First-principles data

## SrC2 (P2)
DFT-PBEsol results
computed minimum direct energy gap: 0.49 eV

## SrZrO3 (Imma)
DFT-HSE06 results
computed minimum direct energy gap: 5.28 eV

## Mg2PtIrO8 (Cmmm)
DFT-HSE06 results
computed minimum direct energy gap: 0.35 eV

## Rb3BiNp2O9 (P-3m1)
DFT-r2SCAN results
computed minimum direct energy gap: 1.83 eV
computed energy gap including spin-orbit interaction: 1.21 eV